DFT results

We ran r2SCAN+rVV10 with HSE06 band edges on LiTaO₃(112̄0) deposited on Zn₂V₂O₇(111) and found that its valence band discontinuity ΔEv (positive if higher in LiTaO₃) is -0.717 eV and its conduction band discontinuity ΔEc (positive if higher in LiTaO₃) is 1.07 eV.
We ran r2SCAN+rVV10 with HSE06 band edges on P-3m1 BaMg2Sb2(0001) on Aea2 Si2CN4(100) and found that its valence band discontinuity ΔEv (positive if higher in BaMg₂Sb₂) is 2.27 eV and its conduction band discontinuity ΔEc (positive if higher in BaMg₂Sb₂) is -2.33 eV.
When Cmcm Sr3Sn2O7(100) on Pbam PbZrO3(001) is calculated with r2SCAN+rVV10 with HSE06 band edges, the valence band discontinuity ΔEv (positive if higher in Sr₃Sn₂O₇) is -0.82 eV and the conduction band discontinuity ΔEc (positive if higher in Sr₃Sn₂O₇) is -0.22 eV.
We ran r2SCAN+rVV10 with HSE06 band edges on rhombohedral GeTe(112̄0) deposited on Te(101̄0) and found that its valence band discontinuity ΔEv (positive if higher in GeTe) is 0.461 eV and its conduction band discontinuity ΔEc (positive if higher in GeTe) is 0.754 eV.
We ran r2SCAN+rVV10 with HSE06 band edges on MgI₂(0001) deposited on SbI₃(0001) and found that its valence band discontinuity ΔEv (positive if higher in MgI₂) is -0.508 eV and its conduction band discontinuity ΔEc (positive if higher in MgI₂) is 1.44 eV.
We ran r2SCAN+rVV10 with HSE06 band edges on NdOCl(001) deposited on Ag₃PO₄(100) (remark: 4f levels left out) and found that its valence band discontinuity ΔEv (positive if higher in NdOCl) is -0.799 eV and its conduction band discontinuity ΔEc (positive if higher in NdOCl) is 3.37 eV.
We ran r2SCAN+rVV10 with HSE06 band edges on BeO₂H₂(001) deposited on InAs(110) and found that its valence band discontinuity ΔEv (positive if higher in BeO₂H₂) is -4.57 eV and its conduction band discontinuity ΔEc (positive if higher in BeO₂H₂) is 2.74 eV.
When BeSe(110) deposited on CuCl(110) is calculated with HSE06 (remark: not checked against measurements), the valence band discontinuity ΔEv (positive if higher in BeSe) is -0.28 eV and the conduction band discontinuity ΔEc (positive if higher in BeSe) is 0.70 eV.
When AlGaAs₂(100) [zincblende (110)] deposited on CaSnF₆(011̄2) is calculated with r2SCAN+rVV10 with HSE06 band edges, the valence band discontinuity ΔEv (positive if higher in AlGaAs₂) is 6.61 eV and the conduction band discontinuity ΔEc (positive if higher in AlGaAs₂) is 0.39 eV.
When P4/nmm BaHfN2(001) on I-42d CuPN2(101) is calculated with r2SCAN+rVV10 with HSE06 band edges, the valence band discontinuity ΔEv (positive if higher in BaHfN₂) is 0.78 eV and the conduction band discontinuity ΔEc (positive if higher in BaHfN₂) is -0.37 eV.
When P63/mmc LiO(10-10) on Fm-3m Mg2Si(111) is calculated with r2SCAN+rVV10 with HSE06 band edges, the valence band discontinuity ΔEv (positive if higher in LiO) is -1.32 eV and the conduction band discontinuity ΔEc (positive if higher in LiO) is 2.50 eV.
We ran r2SCAN+rVV10 with HSE06 band edges on InAs(110) deposited on As₂Te₃(201) and found that its valence band discontinuity ΔEv (positive if higher in InAs) is 0.197 eV and its conduction band discontinuity ΔEc (positive if higher in InAs) is -0.177 eV.
We ran r2SCAN+rVV10 with HSE06 band edges on R-3m NaYS2(0001) on P-3m1 SrMg2Bi2(0001) and found that its valence band discontinuity ΔEv (positive if higher in NaYS₂) is -2.97 eV and its conduction band discontinuity ΔEc (positive if higher in NaYS₂) is -0.35 eV.
When CdCl₂(0001) deposited on Al₄C₃(0001), coincidence cell 2 is calculated with r2SCAN+rVV10 with HSE06 band edges, the valence band discontinuity ΔEv (positive if higher in CdCl₂) is -4.17 eV and the conduction band discontinuity ΔEc (positive if higher in CdCl₂) is -1.45 eV.
When F-43m AlP(110) on P-4m2 Si3Ge(112) [diamond structure (110)], fit 2 is calculated with r2SCAN+rVV10 (remark: this method missed its lab check), the valence band discontinuity ΔEv (positive if higher in AlP) is -1.23 eV and the conduction band discontinuity ΔEc (positive if higher in AlP) is 0.19 eV.
When Pnma GeSe(100) on Immm LiC(112) is calculated with r2SCAN+rVV10 with HSE06 band edges, the valence band discontinuity ΔEv (positive if higher in GeSe) is 1.99 eV and the conduction band discontinuity ΔEc (positive if higher in GeSe) is -1.32 eV.
We ran r2SCAN+rVV10 with HSE06 band edges on LiF(100) deposited on Ba₂ZrO₄(001) and found that its valence band discontinuity ΔEv (positive if higher in LiF) is -3.94 eV and its conduction band discontinuity ΔEc (positive if higher in LiF) is 3.30 eV.
When MgGeAs₂(100) deposited on Sc₂O₂S(0001) is calculated with r2SCAN+rVV10 with HSE06 band edges, the valence band discontinuity ΔEv (positive if higher in MgGeAs₂) is 1.62 eV and the conduction band discontinuity ΔEc (positive if higher in MgGeAs₂) is -0.11 eV.
We ran r2SCAN+rVV10 with HSE06 band edges on Bi₂MgO₆(100) deposited on HfO₂(001) (Pbca) and found that its valence band discontinuity ΔEv (positive if higher in Bi₂MgO₆) is -0.0268 eV and its conduction band discontinuity ΔEc (positive if higher in Bi₂MgO₆) is -4.97 eV.
We ran r2SCAN+rVV10 with HSE06 band edges on La₄O₄Se₃(110) deposited on AgInTe₂(110) and found that its valence band discontinuity ΔEv (positive if higher in La₄O₄Se₃) is -1.01 eV and its conduction band discontinuity ΔEc (positive if higher in La₄O₄Se₃) is 0.42 eV.
We ran r2SCAN+rVV10 with HSE06 band edges on Pnma GeS(100) on R-3m KLaO2(0001) and found that its valence band discontinuity ΔEv (positive if higher in GeS) is -0.85 eV and its conduction band discontinuity ΔEc (positive if higher in GeS) is -4.30 eV.
We ran r2SCAN+rVV10 with HSE06 band edges on HgCdO₂(111̄) deposited on LaCuO₂(011̄2) and found that its valence band discontinuity ΔEv (positive if higher in HgCdO₂) is -0.648 eV and its conduction band discontinuity ΔEc (positive if higher in HgCdO₂) is -2.61 eV.
We ran r2SCAN+rVV10 with HSE06 band edges on cubic ZrO₂(111) deposited on AuI(001) and found that its valence band discontinuity ΔEv (positive if higher in ZrO₂) is -2.79 eV and its conduction band discontinuity ΔEc (positive if higher in ZrO₂) is 0.106 eV.
We ran r2SCAN+rVV10 with HSE06 band edges on Fdd2 Ag2O3(010) on F-43m SiC(110) and found that its valence band discontinuity ΔEv (positive if higher in Ag₂O₃) is 0.17 eV and its conduction band discontinuity ΔEc (positive if higher in Ag₂O₃) is -0.36 eV.